Computed values

Compound; Symmetry; Method; Mean Bader basin volume V_Bader of Li [Å³]; Mean Bader basin volume V_Bader of Hg [Å³]; Mean Bader basin volume V_Bader of Sn [Å³]
HgLi6Sn; R-3m; r2SCAN meta-GGA; 4.0; 55.4; 60.9